With HSEsol, we obtain for ordered WS0.5SeTe0.5 (No. 156) (under biaxial strain of +0.8% in the (0001) plane) a theoretical band gap of 0.9 eV. With DFT (r2SCAN), we obtain for the AlNiNd (11-20) surface (No. 189) (non-spin-polarized) a surface energy γ of 1.3 J/m^2. With DFT (r2SCAN), we obtain for IrCa2Ge2 (No. 12) an average Bader charge of Ca of 1.36 e, an average Bader charge of Ir of -1.31 e and an average Bader charge of Ge of -0.71 e. Calculations on Pt2Cu3Zn6 (P1) with DFT (r2SCAN) yield a reflectance at a wavelength of 450 nm of 53 %, a reflectance at a wavelength of 550 nm of 64 %, a reflectance at a wavelength of 633 nm of 74 % and a reflectance at a wavelength of 650 nm of 76 %. With DFT (r2SCAN), we obtain for alpha-YC2 (evaluated at temperature T = 300 K) an isochoric heat capacity per unit volume of 2.22 MJ/(m³ K). Calculations on C17H20AlNS (No. 2) with r2SCAN+rVV10 shifted to the HSE06 gap yield a photon energy hν at the 1 per micron onset of direct absorption of 3.56 eV, a theoretical onset energy in excess of the band gap Eg of 0.03 eV, a photon energy hν at the 10 per micron onset of direct absorption of 3.59 eV, an absorption coefficient at 589 nm from direct transitions of 0.00 per μm and an ideal solar conversion efficiency of a 0.5 micron thick PV cell without phonon-assisted absorption of 1.0 %. With DFT (r2SCAN), we obtain for La2AuSi2 (C2/m) (remark: metallic, and in good metals electrons carry most of the heat) a Pugh's ductility index (B/G) of 1.76, a compressional wave velocity of 4.33 km s⁻¹, a shear-wave speed cs of 2.46 km s⁻¹, an average sound velocity of 2.73 km s⁻¹, a Debye temperature θD of 281 K and an amorphous limit of the lattice thermal conductivity of 0.61 W m⁻¹ K⁻¹. Calculations on CdPd2Hf (No. 225) with DFT (r2SCAN) yield a net magnetic moment μ of 0.0 Bohr magnetons per atom. Calculations on Al7P2As3Sb2 (No. 160) with B3PW91 yield a theoretical band gap of 1.4 eV. Calculations on ordered Ga0.8Al0.2Sb (No. 160) (evaluated at temperature T = 600 K) with r2SCAN+rVV10 yield a κL along a of 14 W m⁻¹ K⁻¹, a b-axis lattice thermal conductivity of 14 W m⁻¹ K⁻¹ and a c-axis lattice thermal conductivity of 11 W m⁻¹ K⁻¹. With r2SCAN shifted to the HSE06 gap, we obtain for Rb2LiBiF6 (Fm-3m) a refractive index in the long-wavelength limit of 1.59, an optical dielectric constant of 2.51, a refractive index n (λ = 589 nm) of 1.60, a V-number of 48, a photon energy hν at the 1 per micron onset of direct absorption of 6.74 eV and a theoretical onset energy in excess of the band gap Eg of 0.34 eV. With DFT (r2SCAN), we obtain for MgCuO2 (No. 11) (remark: without LO-TO splitting) a highest Γ-point phonon frequency of 616 1/cm. When TlSbTe2 (α-NaFeO2 type, R-3m) is measured, the thermal conductivity is 0.6 W/(m K) (lattice part). Calculations on TlSbTe2 (P21/c) (temperature: 300) with Boltzmann equation in r2SCAN+rVV10 yield a direction-averaged lattice thermal conductivity κL at 300 K from dispersion-corrected r2SCAN of 0.42 W m⁻¹ K⁻¹, a lattice thermal conductivity along the least conductive direction at 300 K (BTE, r2SCAN) of 0.27 W m⁻¹ K⁻¹, a κL,max/κL,min at 300 K (r2SCAN, BTE) of 2.10, an average relative linewidth ⟨Γ/ω⟩ at 300 K from the r2SCAN phonon Boltzmann equation of 6.23 % and a wave-like tunneling fraction of the lattice thermal conductivity at 300 K from the Boltzmann transport equation with r2SCAN of 32.45 %. Calculations on Li2GeSe2S (Cmc21) with r2SCAN+rVV10 yield a shear elastic modulus of 14 GPa and a Young's modulus E of 37 GPa. Calculations on KFeS2O9 (No. 11) with r2SCAN+U yield an electron m* (∥ c) of 6.8 m_e. With DFT (r2SCAN), we obtain for PrZn3WN5 (P1) (remark: 4f moments left out) a net magnetic moment μ of 0.0 Bohr magnetons per atom. With DFT (r2SCAN), we obtain for PbLi2O3 (No. 15) a ν of the strongest IR band of 151 1/cm, an absolute infrared intensity of the most intense band of 718 km/mol, a summed IR intensity ΣI_IR of 4328 km/mol and a highest polar longitudinal optical phonon frequency of 681 1/cm. With r2SCAN with HSE06 band edges, we obtain for Ge on C's site in 3C-SiC (F-43m) (remark: further charges may be stable) a zero-phonon energy for electron capture at a centre of charge +1 of 1.56 eV, a Franck-Condon shift dFC for capture of an electron by a center of charge +1 of 0.29 eV, an average phonon energy for electron capture in charge state +1 of 86 meV, a lower limit of the Huang-Rhys parameter for electron capture at q = +1 of 3.4, a classical electron capture barrier ΔEb (initial charge +1) of 1.38 eV and a luminescence peak if a centre of charge +1 captures an electron radiatively of 1.27 eV. With DFT (r2SCAN), we obtain for the In4PdSr (112) surface (No. 63) (outermost layer In, subsurface Pd) a surface energy γ of 0.7 J/m^2. Calculations on CrLaF7 (No. 14) with r2SCAN+U yield an electron effective mass mn* (density of states) of 17 m_e, a conduction band effective density of states Nc at 300 K of 1.8e+21 per cm³, an energy offset of the next same-spin conduction band of 0.00 eV, an energy distance to the bottom of the conduction band of opposite spin of 1.48 eV, a hole effective mass of 18 m_e and an effective hole mass for density of states calculations of 13 m_e. With hybrid DFT (HSE06), we obtain for the ordered Ga0.5Al0.5P0.75As0.25 (11-20) surface (No. 156) (3.9 Å thick film) a surface ionization energy of 6.3 eV. Calculations on Rh3LaBP (No. 63) with DFT (r2SCAN) yield a reflectance at a wavelength of 450 nm of 45 %, a reflectance at a wavelength of 550 nm of 47 %, a reflectance at a wavelength of 633 nm of 48 % and a reflectance at a wavelength of 650 nm of 49 %. With HSE06 + SOC, we obtain for electrons in ZnAlAsSe (R3m) a S at carrier concentration 1e+18 cm⁻³ and T = 900 K of -431 μV K⁻¹, a S at carrier concentration 1e+19 cm⁻³ and T = 900 K of -251 μV K⁻¹ and a S at carrier concentration 1e+20 cm⁻³ and T = 900 K of -157 μV K⁻¹. Calculations on AlCuPtRu (No. 47) with hybrid DFT (HSE06) yield a density of states N(E) averaged over approximately EF ± 0.2 eV of 0.594 states/eV per atom, an average vF of 3.797 10⁵ m/s, a VRH shear modulus G of 84.66 GPa, a Hill Young's modulus EH of 224.8 GPa, a Voigt-Reuss-Hill Poisson ratio ν_VRH of 0.328 and a longitudinal sound velocity vl (polycrystalline) of 5.226 km s⁻¹. Calculations on the B2 AlRu (110) surface with RPBE yield a RPBE ΔE_ads(*C) of 1.47 eV. With DFT (r2SCAN), we obtain for SnZrFr8Te8 (No. 38) an average volume per atom of 54 Å^3/atom. With DFT (r2SCAN), we obtain for Ni3Pt2Fe3 (No. 115) an average volume per atom of 12 Å^3/atom. With r2SCAN+rVV10, we obtain for Zr2BBr2 (No. 166) an ε″ (interband, 0.5 eV) of 0.00, an ε″ (interband, 0.75 eV) of 0.04, an ε″ (interband, 1 eV) of 0.70, an ε″ (interband, 1.25 eV) of 2.5, an ε″ (interband, 1.5 eV) of 5.0 and an ε″ (interband, 2 eV) of 4.1. Calculations on the trirutile Ta2MgO6 (110) surface (outermost layer 2 O, subsurface O, from the bulk band edges) with hybrid DFT (HSE06) yield a surface ionization energy of 8.6 eV. Calculations on Al4Cu2Zr (No. 11) with DFT (r2SCAN) yield a stiffness coefficient c44 of 88.0 GPa, a stiffness coefficient c55 of 57.4 GPa, a stiffness coefficient c66 of 90.5 GPa, a stiffness coefficient c15 of -20.1 GPa, a stiffness coefficient c25 of -0.3 GPa and a stiffness coefficient c35 of -4.6 GPa. Calculations on La3ScO6 (R-3) with SOGGA yield a theoretical widest band gap in the vicinity of the Fermi level of 3.941 eV and a theoretical ε(lowest unoccupied) − ε(highest occupied) of 3.941 eV. Calculations on W2CuLaO8 (No. 2) with DFT (r2SCAN) yield a √⟨u_a²⟩ of La at 298 K of 0.076 Å, an rms vibrational amplitude of La in the b direction at 298 K of 0.079 Å, a √⟨u_c²⟩ of La at 298 K of 0.081 Å, a √⟨u_a²⟩ of Cu at 298 K of 0.079 Å, an rms vibrational amplitude of Cu in the b direction at 298 K of 0.137 Å and a √⟨u_c²⟩ of Cu at 298 K of 0.122 Å.